Calculated properties

Pb2ZnSe3 (space group I4/mmm) / rev-vdW-DF2 / unit-cell volume (12 atoms) 318.4 Å³ / volume per atom 26.53 Å³
BaLaCr2O6 (space group No. 31) / PBE+U / unit cell volume 247.6 Å³ / number of atoms in the cell 20 / volume per atom 12.38 Å³
Zn4Se3S (space group No. 215) / DFT-r2SCAN / unit cell volume 175.4 Å³ / number of formula units Z 1
K2MgHgI6 (space group No. 1) / r²SCAN+rVV10 / unit cell volume (10 atoms) 428.1 Å³ / volume per atom 42.81 Å³
Au2Ag3 (space group No. 43) / PET-OMAD-S (machine-learned potential) / unit-cell volume 677.5 Å³ / number of atoms in the cell 40
Ba4V2O8Te (space group No. 9) / DFT-r2SCAN / unit cell volume (Z = 4) 1278 Å³
SnGe2S4O2 (space group P1) / DFT-r2SCAN / conventional cell volume (9 atoms) 196.7 Å³
YLuVAsO8 (space group No. 119) / DFT-r2SCAN / conventional cell volume (24 atoms) 310.5 Å³
NaAuICl (space group No. 160) / WC / cell volume (hexagonal axes, Z = 3) 417.8 Å³ / volume per atom 34.82 Å³
Ba3Re2Os4P6 (space group No. 139) / DFT-r2SCAN / volume of the conventional unit cell 608.4 Å³ / number of formula units Z 2
CSi3 (space group No. 156) / DFT-PBEsol / conventional cell volume (Z = 1) 57.93 Å³ / volume per atom 14.48 Å³
AgYS2 (space group No. 166) / DFT (LDA) / volume of the conventional unit cell (hexagonal axes) 235.9 Å³ / number of formula units Z 3
Zr3Pd4Sb4 (space group No. 121) / DFT-HSE06 / unit cell volume 498.0 Å³ / number of formula units Z 2
YPb2TaO6 (space group No. 38) / PET-OMAD-S (machine-learned potential) / cell volume V (Z = 2) 306.3 Å³
RuCuAl2 (space group No. 44) / DFT-PBEsol / volume of the unit cell (Z = 2) 107.6 Å³
rock-salt potassium fluoride / DFT-PBEsol / volume of the unit cell (8 atoms) 148.8 Å³ / volume per atom 18.60 Å³